DFT results

Formula & Symmetry & Case & Theory & Remark & Result \\
\hline
C13H6F3I2N & P212121 & at 4 GPa & r2SCAN+D3(BJ) & doubtful: the cell isn't fully relaxed & directionally averaged hole effective mass (harmonic mean) 1.228 m_0 \\
Co3Si & Cmcm & (001) surface, 7.3 Å film & PBEsol & - & work function Φ 5.0 eV \\